First-principles data

Rb3Ag2CrBr9 (rubidium silver chromium bromide) (space group P-3m1); HSE; theoretical bandgap energy: 0.00 eV
Sb7O5F11 (space group C2), pressure: 5 GPa; r²SCAN (remark: doubtful); hole effective mass (harmonic mean over directions): 4.861 mₑ
Ba3Sc2Cu2O5Se2 (space group I4/mmm); HSE; volume per atom: 17.4 Å3/atom
CuMnFeTe3 (space group P21/m); r²SCAN+rVV10; modulus of elasticity in shear: 14.8 GPa; E: 37.3 GPa; Poisson ratio (ν): 0.26; theoretical density: 6.40 g/cm^3; K: 23.8 GPa; universal elastic anisotropy index: 1.2
Nb3Mn (space group P4/nmm); PET-OMat-S (machine-learned potential) (remark: not the ground state); elastic constant C44: 0.47 GPa; νH: 0.469
Ti6NO2 (space group P-31m); PBEsol+DMFT; max. long-lived d moment (PM state): 0.129 Bohr magnetons; largest instantaneous d-electron local moment: 1.581 Bohr magnetons; mass enhancement m*/m: 1.218
LaOI (space group P4/nmm); r²SCAN+rVV10 shifted to the HSE06 gap; ordinary refractive index at 589 nm: 2.19; index of refraction for c-polarized light (589 nm): 2.10
Mg3BN3(10-10) (P6_3/mmc) covered by Be(10-10) (P6_3/mmc); r²SCAN+rVV10 (remark: this method failed a lab check: work of separation); work of separation per unit area: 1.36 J m-2
Sc3GeC (space group Pm-3m); r²SCAN; electron occupation of the 3d subshell per scandium atom: 1.8; centre of gravity of the occupied Sc 3d states with respect to the Fermi energy: -2.59 eV; electron occupation of the 4s subshell per germanium atom: 1.5; centre of gravity of the occupied Ge 4s states with respect to the Fermi energy: -8.93 eV; electron occupation of the 4p subshell per germanium atom: 3.4; centre of gravity of the occupied Ge 4p states with respect to the Fermi energy: -2.78 eV
Co-Ir compound CoIr5 (space group Amm2); r²SCAN; magnetization M: 0.00 μ_B/atom
BaCa2Br6 (space group P-31m); DFT-LDA (remark: doubtful: it includes the strain energy of another functional's geometry); E_form: -2.37 eV/atom
HgCr2Se4 (space group Fd-3m); r²SCAN; electron occupation of the 5d subshell per mercury atom: 9.9; centre of gravity of the occupied Hg 5d states with respect to the Fermi energy: -7.04 eV; electron occupation of the 3d subshell per chromium atom: 4.7; centre of gravity of the occupied Cr 3d states with respect to the Fermi energy: -2.28 eV; electron occupation of the 4p subshell per selenium atom: 4.7; centre of gravity of the occupied Se 4p states with respect to the Fermi energy: -2.92 eV
Lu2O3(110) (Ia-3) covered by IrF3(10-14) (R-3c); r²SCAN+rVV10; work of separation per unit area: 3.06 J m-2; shortest interfacial contact distance: 1.97 Å; interface dipole (ID): 2.67 eV
RbOs2O6 (space group Fd-3m); vdW-DF3-opt2; magnetization M: 0.00 μ_B/atom
Ru-Fe-Ir compound RuFeIr4 (space group Pmmm); MACE-MPA-0 (machine-learned potential) (remark: without LO-TO splitting); highest phonon wavenumber at q = 0 (without LO–TO splitting): 200 cm^-1
Zr-Ag-Al compound Zr2Ag3Al2 (space group Cmmm); r²SCAN; spectral reflectance R(λ) at 450 nm: 54 %; spectral reflectance R(λ) at 550 nm: 57 %; spectral reflectance R(λ) at 633 nm: 59 %; spectral reflectance R(λ) at 650 nm: 59 %
Eu2AuGe3 (europium gold germanide) (space group Fmmm); r²SCAN; ε′(633 nm): 9.9; ε2 at 633 nm: 17
GaZrF5 (space group P21/c); r²SCAN; convex hull distance ΔE_hull: 90 meV/atom; atomisation energy per atom: 5.20 eV/atom; theoretical density: 4.25 g/cm^3
In2AsSb (space group C2/m); r²SCAN; density of states N(E) averaged over approximately EF ± 0.4 eV: 0.466 states/eV per atom
C12H24MnN6O8 (space group P-1); r²SCAN+rVV10; electric field gradient (EFG) Vzz at manganese nuclei: -2.91 ×10²¹ V/m²; η of the EFG at Mn: 0.40; magnitude of the Mn quadrupole coupling constant: 23.2 MHz; highest Mn NQR frequency: 6.77 MHz
V6Cr5Rh (space group Immm); r²SCAN; theoretical density: 7.21 g/cm^3
ScSbO4 (space group P2_1/c); B1WC; theoretical minimum vertical band gap: 3.801 eV
perite PbBiO2Cl; HSEsol; E_form: -1.29 eV/atom
MoMnIrSi (molybdenum manganese iridium silicide) (space group F-43m); r²SCAN (remark: metallic, and in good metals electrons carry most of the heat); Pugh's ratio B/G: 2.07; speed of longitudinal sound waves: 5.84 km/s; transverse elastic wave velocity vt: 3.16 km/s; average sound velocity: 3.53 km/s; Debye temp.: 442 K; κ_min: 1.2 W/m-K